We ran r2SCAN+rVV10 on Ba2BiIrO6 [R-3] and found that its volume of the unit cell (hexagonal axes) is 453.3 Å³ and its number of formula units Z is 3.
We ran PBEsol+D3(BJ) on K2AlTlTe4 [I-42m] and found that its conventional cell volume (16 atoms) is 478.2 Å³.
We ran DFT-PBEsol on ordered Si0.5Sn0.5 [Cm] and found that its unit cell volume is 592.3 Å³ and its number of atoms in the cell is 28.
We ran DFT-PBEsol on Rb2RuO2Cl4 [I4/mmm] and found that its volume of the conventional unit cell (18 atoms) is 457.4 Å³.
We ran DFT (r2SCAN) on Mg8Hg3MoS12 [P1] and found that its volume of the unit cell (Z = 1) is 561.1 Å³.
We ran PET-OMat-S (machine-learned potential) on Au2InSn [R3m] (remark: doubtful: it relaxed to a cell whose proportions differ from the given one's by over 8%) and found that its conventional cell volume (hexagonal axes, Z = 3) is 287.2 Å³.
We ran hybrid DFT (HSE06) on ScTiZr6Cu4 [I4mm] and found that its unit cell volume is 454.4 Å³ and its number of formula units Z is 2.
We ran DFT-PBE on Na2BaSnS4 [Fddd] and found that its volume of the conventional unit cell is 1748 Å³ and its number of formula units Z is 8.